Calculated properties

compound	symmetry	theory	remark	result
cooperite (PtS)	-	r2SCAN with spin–orbit coupling	The undoped crystal's own electrons and holes change the coefficient by 10 μV/K or more up to 10¹⁸ per cm³ at 600 K and up to 10¹⁹ at 900 K, and the second set's often at heavier doping and lower temperature too. Those values, of which some even have their sign reversed, hang on the gap, and on giving electrons and holes the same relaxation time. r2SCAN usually makes a gap too narrow. HSE06 gives these bands a gap of 1.48 eV	undoped conductivity over relaxation time (a, 600 K) 0.0094 ×10¹⁸ per Ω m s; undoped conductivity over relaxation time (a, 900 K) 0.19 ×10¹⁸ per Ω m s; undoped conductivity over relaxation time (c, 600 K) 0.0083 ×10¹⁸ per Ω m s; undoped conductivity over relaxation time (c, 900 K) 0.19 ×10¹⁸ per Ω m s
palladium tin selenide (PdSnSe4)	C2/m	r2SCAN with spin–orbit coupling	The undoped crystal's own electrons and holes change the coefficient by 10 μV/K or more up to 10¹⁹ per cm³ at 300 K, up to 10¹⁹ at 600 K and up to 10²⁰ at 900 K, and the second set's often at heavier doping and lower temperature too. Those values, of which some even have their sign reversed, hang on the gap, and on giving electrons and holes the same relaxation time. r2SCAN usually makes a gap too narrow. HSE06 gives these bands a gap of 0.32 eV	undoped conductivity over relaxation time (third, 300 K) 0.16 ×10¹⁸ per Ω m s; undoped conductivity over relaxation time (third, 600 K) 1.1 ×10¹⁸ per Ω m s; undoped conductivity over relaxation time (third, 900 K) 2.9 ×10¹⁸ per Ω m s
CuPt-ordered InGaAs2	R3m	HSE06 with spin–orbit coupling	-	undoped conductivity over relaxation time (300 K) 0.00040 ×10¹⁸ per Ω m s; undoped conductivity over relaxation time (600 K) 0.052 ×10¹⁸ per Ω m s; undoped conductivity over relaxation time (900 K) 0.33 ×10¹⁸ per Ω m s
Sr3Ga2P4	Pnnm	HSE06 with spin–orbit coupling	-	undoped conductivity over relaxation time (a, 600 K) 1.5e-05 ×10¹⁸ per Ω m s; undoped conductivity over relaxation time (a, 900 K) 0.0014 ×10¹⁸ per Ω m s; undoped conductivity over relaxation time (b, 600 K) 2.6e-05 ×10¹⁸ per Ω m s; undoped conductivity over relaxation time (b, 900 K) 0.0019 ×10¹⁸ per Ω m s; undoped conductivity over relaxation time (c, 600 K) 0.00016 ×10¹⁸ per Ω m s; undoped conductivity over relaxation time (c, 900 K) 0.014 ×10¹⁸ per Ω m s
hafnium nickel aluminum antimonide (Hf2Ni2AlSb)	I-42d	r2SCAN with spin–orbit coupling	The undoped crystal's own electrons and holes change the coefficient by 10 μV/K or more up to 10¹⁹ per cm³ at 600 K and up to 10²⁰ at 900 K, and the second set's often at heavier doping and lower temperature too. Those values, of which some even have their sign reversed, hang on the gap, and on giving electrons and holes the same relaxation time. HSE06 gives these bands a gap of 0.59 eV	undoped conductivity over relaxation time (a, 300 K) 4.2e-05 ×10¹⁸ per Ω m s; undoped conductivity over relaxation time (a, 600 K) 0.047 ×10¹⁸ per Ω m s; undoped conductivity over relaxation time (a, 900 K) 0.62 ×10¹⁸ per Ω m s; undoped conductivity over relaxation time (c, 300 K) 2.8e-05 ×10¹⁸ per Ω m s; undoped conductivity over relaxation time (c, 600 K) 0.038 ×10¹⁸ per Ω m s; undoped conductivity over relaxation time (c, 900 K) 0.52 ×10¹⁸ per Ω m s
Ba2Ca2P2Se	I4/mmm	r2SCAN with spin–orbit coupling	The undoped crystal's own electrons and holes change the coefficient by 10 μV/K or more up to 10¹⁸ per cm³ at 600 K and up to 10¹⁹ at 900 K, and the second set's often at heavier doping and lower temperature too. Those values, of which some even have their sign reversed, hang on the gap, and on giving electrons and holes the same relaxation time. r2SCAN usually makes a gap too narrow. HSE06 gives these bands a gap of 1.00 eV	undoped conductivity over relaxation time (a, 600 K) 0.010 ×10¹⁸ per Ω m s; undoped conductivity over relaxation time (a, 900 K) 0.16 ×10¹⁸ per Ω m s; undoped conductivity over relaxation time (c, 600 K) 0.0082 ×10¹⁸ per Ω m s; undoped conductivity over relaxation time (c, 900 K) 0.097 ×10¹⁸ per Ω m s
stannite Cu2HgSiTe4	-	HSE06 with spin–orbit coupling	-	undoped conductivity over relaxation time (a, 600 K) 0.0094 ×10¹⁸ per Ω m s; undoped conductivity over relaxation time (a, 900 K) 0.15 ×10¹⁸ per Ω m s; undoped conductivity over relaxation time (c, 600 K) 0.0070 ×10¹⁸ per Ω m s; undoped conductivity over relaxation time (c, 900 K) 0.10 ×10¹⁸ per Ω m s
bismuth zinc indium sulfide (BiZnInS4)	Imma	HSE06 with spin–orbit coupling	-	undoped conductivity over relaxation time (a, 900 K) 0.0075 ×10¹⁸ per Ω m s; undoped conductivity over relaxation time (b, 900 K) 0.0065 ×10¹⁸ per Ω m s; undoped conductivity over relaxation time (c, 900 K) 0.0048 ×10¹⁸ per Ω m s
HoPtBi	F-43m	HSE06	-	undoped conductivity over relaxation time (300 K) 1.1 ×10¹⁸ per Ω m s; undoped conductivity over relaxation time (600 K) 3.0 ×10¹⁸ per Ω m s; undoped conductivity over relaxation time (900 K) 5.7 ×10¹⁸ per Ω m s
copper cobalt tin sulfide (CuCoSnS4)	Imma	r2SCAN with spin–orbit coupling	The undoped crystal's own electrons and holes change the coefficient by 10 μV/K or more up to 10¹⁹ per cm³ at 600 K and up to 10²⁰ at 900 K, and the second set's often at heavier doping and lower temperature too. Those values, of which some even have their sign reversed, hang on the gap, and on giving electrons and holes the same relaxation time. r2SCAN usually makes a gap too narrow	undoped conductivity over relaxation time (c, 300 K) 9.8e-05 ×10¹⁸ per Ω m s; undoped conductivity over relaxation time (c, 600 K) 0.065 ×10¹⁸ per Ω m s; undoped conductivity over relaxation time (c, 900 K) 0.71 ×10¹⁸ per Ω m s
lanthanum molybdenum nitride (La3MoN5)	I4/mcm	r2SCAN with spin–orbit coupling	The undoped crystal's own electrons and holes change the coefficient by 10 μV/K or more up to 10¹⁹ per cm³ at 900 K, and the second set's often at heavier doping and lower temperature too. Those values hang on the gap, and on giving electrons and holes the same relaxation time. r2SCAN usually makes a gap too narrow. HSE06 gives these bands a gap of 1.48 eV	undoped conductivity over relaxation time (600 K) 0.0012 ×10¹⁸ per Ω m s; undoped conductivity over relaxation time (900 K) 0.051 ×10¹⁸ per Ω m s
CuGaSnSe4	I-4	HSE06 with spin–orbit coupling	-	undoped conductivity over relaxation time (900 K) 0.0015 ×10¹⁸ per Ω m s
yttrium silver tin selenide (YAgSn2Se4)	P2/m	HSE06 with spin–orbit coupling	-	undoped conductivity over relaxation time (best conducting, 600 K) 0.0021 ×10¹⁸ per Ω m s; undoped conductivity over relaxation time (best conducting, 900 K) 0.082 ×10¹⁸ per Ω m s; undoped conductivity over relaxation time (second, 600 K) 0.0013 ×10¹⁸ per Ω m s; undoped conductivity over relaxation time (second, 900 K) 0.055 ×10¹⁸ per Ω m s; undoped conductivity over relaxation time (third, 600 K) 0.00049 ×10¹⁸ per Ω m s; undoped conductivity over relaxation time (third, 900 K) 0.021 ×10¹⁸ per Ω m s
AgGa3As2Se2	P-4m2	HSE06 with spin–orbit coupling	-	undoped conductivity over relaxation time (600 K) 0.00063 ×10¹⁸ per Ω m s; undoped conductivity over relaxation time (900 K) 0.022 ×10¹⁸ per Ω m s
beta-GeSe2	P21/c	r2SCAN with spin–orbit coupling	-	undoped conductivity over relaxation time (best conducting, 900 K) 0.00019 ×10¹⁸ per Ω m s; undoped conductivity over relaxation time (second, 900 K) 2.3e-05 ×10¹⁸ per Ω m s; undoped conductivity over relaxation time (third, 900 K) 1.6e-05 ×10¹⁸ per Ω m s
bismuth zinc oxide (BiZnO3)	R3	r2SCAN with spin–orbit coupling	The undoped crystal's own electrons and holes change the coefficient by 10 μV/K or more up to 10¹⁸ per cm³ at 600 K and up to 10¹⁹ at 900 K, and the second set's often at heavier doping and lower temperature too. Those values, of which some even have their sign reversed, hang on the gap, and on giving electrons and holes the same relaxation time. r2SCAN usually makes a gap too narrow. HSE06 gives these bands a gap of 1.46 eV	undoped conductivity over relaxation time (a, 600 K) 0.0036 ×10¹⁸ per Ω m s; undoped conductivity over relaxation time (a, 900 K) 0.079 ×10¹⁸ per Ω m s; undoped conductivity over relaxation time (c, 600 K) 0.0054 ×10¹⁸ per Ω m s; undoped conductivity over relaxation time (c, 900 K) 0.13 ×10¹⁸ per Ω m s
intermetallic CaZnSn	P63/mmc	HSE06 with spin–orbit coupling	-	undoped conductivity over relaxation time (a, 300 K) 50 ×10¹⁸ per Ω m s; undoped conductivity over relaxation time (a, 600 K) 52 ×10¹⁸ per Ω m s; undoped conductivity over relaxation time (a, 900 K) 56 ×10¹⁸ per Ω m s; undoped conductivity over relaxation time (c, 300 K) 9.4 ×10¹⁸ per Ω m s; undoped conductivity over relaxation time (c, 600 K) 12 ×10¹⁸ per Ω m s; undoped conductivity over relaxation time (c, 900 K) 16 ×10¹⁸ per Ω m s
RhSbS4	C2/m	HSE06 with spin–orbit coupling	-	undoped conductivity over relaxation time (best conducting, 900 K) 0.00041 ×10¹⁸ per Ω m s; undoped conductivity over relaxation time (second, 900 K) 0.00036 ×10¹⁸ per Ω m s; undoped conductivity over relaxation time (third, 900 K) 0.00030 ×10¹⁸ per Ω m s
HfZr2Pt4Sb4	I-42m	HSE06 with spin–orbit coupling	-	undoped conductivity over relaxation time (600 K) 6.3e-05 ×10¹⁸ per Ω m s; undoped conductivity over relaxation time (900 K) 0.0053 ×10¹⁸ per Ω m s
AuAsTe	Pca21	HSE06 with spin–orbit coupling	-	undoped conductivity over relaxation time (600 K) 0.0083 ×10¹⁸ per Ω m s; undoped conductivity over relaxation time (900 K) 0.16 ×10¹⁸ per Ω m s
SmPdAs	P63mc	r2SCAN with spin–orbit coupling	The undoped crystal's own electrons and holes change the coefficient by 10 μV/K or more up to 10²⁰ per cm³ at 300 K, up to 10²⁰ at 600 K and up to 10²¹ at 900 K, and the second set's often at heavier doping and lower temperature too. Those values, of which some even have their sign reversed, hang on the overlap, and on giving electrons and holes the same relaxation time. r2SCAN can close a real gap. In the DFT code and without spin-orbit coupling, HSE06 gives these bands no gap	undoped conductivity over relaxation time (300 K) 49 ×10¹⁸ per Ω m s; undoped conductivity over relaxation time (600 K) 56 ×10¹⁸ per Ω m s; undoped conductivity over relaxation time (900 K) 66 ×10¹⁸ per Ω m s
calcium phosphide (CaP3)	P-1	r2SCAN with spin–orbit coupling	The undoped crystal's own electrons and holes change the coefficient by 10 μV/K or more up to 10¹⁹ per cm³ at 300 K, up to 10²⁰ at 600 K and up to 10²⁰ at 900 K, and the second set's often at heavier doping and lower temperature too. Those values, of which some even have their sign reversed, hang on the gap, and on giving electrons and holes the same relaxation time. r2SCAN usually makes a gap too narrow. HSE06 gives these bands a gap of 0.33 eV	undoped conductivity over relaxation time (best conducting, 300 K) 1.5 ×10¹⁸ per Ω m s; undoped conductivity over relaxation time (best conducting, 600 K) 3.4 ×10¹⁸ per Ω m s; undoped conductivity over relaxation time (best conducting, 900 K) 5.8 ×10¹⁸ per Ω m s; undoped conductivity over relaxation time (second, 300 K) 0.53 ×10¹⁸ per Ω m s; undoped conductivity over relaxation time (second, 600 K) 1.8 ×10¹⁸ per Ω m s; undoped conductivity over relaxation time (second, 900 K) 3.8 ×10¹⁸ per Ω m s
thallium telluride (Tl2Te3)	C2/c	r2SCAN with spin–orbit coupling	The undoped crystal's own electrons and holes change the coefficient by 10 μV/K or more up to 10¹⁸ per cm³ at 600 K and up to 10¹⁹ at 900 K, and the second set's often at heavier doping and lower temperature too. Those values, of which some even have their sign reversed, hang on the gap, and on giving electrons and holes the same relaxation time. r2SCAN usually makes a gap too narrow. HSE06 gives these bands a gap of 0.68 eV	undoped conductivity over relaxation time (best conducting, 300 K) 0.00016 ×10¹⁸ per Ω m s; undoped conductivity over relaxation time (best conducting, 600 K) 0.080 ×10¹⁸ per Ω m s; undoped conductivity over relaxation time (best conducting, 900 K) 0.85 ×10¹⁸ per Ω m s; undoped conductivity over relaxation time (second, 300 K) 8.6e-05 ×10¹⁸ per Ω m s; undoped conductivity over relaxation time (second, 600 K) 0.041 ×10¹⁸ per Ω m s; undoped conductivity over relaxation time (second, 900 K) 0.46 ×10¹⁸ per Ω m s
intermetallic SrZnSn	P63/mmc	r2SCAN with spin–orbit coupling	The undoped crystal's own electrons and holes change the coefficient by 10 μV/K or more up to 10²⁰ per cm³ at 300 K, up to 10²⁰ at 600 K and up to 10²⁰ at 900 K, and the second set's often at heavier doping and lower temperature too. Those values, of which some even have their sign reversed, hang on the overlap, and on giving electrons and holes the same relaxation time. r2SCAN can close a real gap. HSE06 gives these bands no gap	undoped conductivity over relaxation time (300 K) 28 ×10¹⁸ per Ω m s; undoped conductivity over relaxation time (600 K) 33 ×10¹⁸ per Ω m s; undoped conductivity over relaxation time (900 K) 40 ×10¹⁸ per Ω m s